hexagonal intermetallic Sc$_5$Pt$_3$ (space group P6$_3$/mcm) was studied in r²SCAN, where its average formation energy E$_f$ for a vacancy set equals 0.88 eV.
Within r²SCAN, LaCuAl3 (space group I4mm) is found to have an average formation energy E$_f$ for a vacancy set of 1.92 eV.